Computed values

compound & symmetry & case & theory & mean atomic volume [Å³/atom] \\
\hline
Nb-W compound NbW & Fd-3m & -3% [001] uniaxial strain & rSCAN & 16.5 \\
CsKMnF4 & I4mm & - & r2SCAN+U & 18.4 \\